Simulation summary

PET-MAD-S 1.6 (machine-learned potential) predicts that orthorhombic AlInN2 (Pca21) has a cell volume of 202.7 Å³ and a number of formula units Z of 4.
LDA gives Mo2S3Se (Pm) a volume of the conventional unit cell (6 atoms) of 105.2 Å³.
r2SCAN gives Ta3V7Si6 (P-62m) a volume of the unit cell of 222.4 Å³ and a number of formula units Z of 1.
SevenNet-l3i5 (machine-learned potential) predicts that trigonal PdTeSe (P3m1) has a unit cell volume of 68.52 Å³, a number of formula units Z of 1 and a volume per atom of 22.84 Å³.
PBE gives tetragonal NbNO (I41md) a unit-cell volume of 160.5 Å³ and a number of formula units Z of 4.
r2SCAN+U predicts that triclinic Cr7YCa8F40 (P-1) has a cell volume of 812.0 Å³ and a number of formula units Z of 1.
HSEsol predicts that orthorhombic GaCo6Mn5 (Cmmm) (remark: doubtful: the cell isn't fully relaxed) has a unit cell volume of 302.3 Å³ and a number of atoms in the cell of 24.
PBEsol predicts that tetrataenite (NiFe) has a unit-cell volume of 21.51 Å³ and a number of formula units Z of 1.
r2SCAN+rVV10 predicts that hexagonal BiTeCl (P63mc) has a unit cell volume (Z = 2) of 198.2 Å³.
PBEsol predicts that orthorhombic SnPd has a unit cell volume of 151.8 Å³ and a number of atoms in the cell of 8.
LDA gives KF (Fm-3m) a cell volume V of 137.1 Å³ and a number of formula units Z of 4.
LDA predicts that monoclinic MoW2VSi8 (P2/m) has a unit cell volume (12 atoms) of 155.5 Å³.
PET-OMAD-S (machine-learned potential) gives akimotoite (MgSiO3) (R-3) a unit cell volume (hexagonal axes) of 265.4 Å³ and a number of atoms in the cell of 30.
LDA gives tetragonal Ta2O5 (I4/mmm) a volume of the unit cell of 255.9 Å³ and a number of formula units Z of 2.
PBEsol gives MnFe2Co4Pt2 (P3m1) a unit cell volume (9 atoms) of 108.6 Å³.
r2SCAN gives B2 RuZr (Pm-3m) a volume of the conventional unit cell (2 atoms) of 34.62 Å³.